DFT results

We ran r2SCAN on SrMg₂Al₉ [R-3m] and found that its real part of the relative permittivity at 633 nm is -24 and its imaginary permittivity ε″ at 633 nm is 27.
When Ag₂AuSn₄ [C2/m] is calculated with r2SCAN, the real part of the relative permittivity at 633 nm is -22 and the imaginary permittivity ε″ at 633 nm is 21.
When Sc₂Ru₃Ga₃ [Pmmm] is calculated with r2SCAN, the real part of the relative permittivity at 633 nm is 1.3 and the imaginary permittivity ε″ at 633 nm is 22.
When TaNb₁₂Pd₃ [Pmmm] is calculated with r2SCAN, the real part of the relative permittivity at 633 nm is -9.9 and the imaginary permittivity ε″ at 633 nm is 35.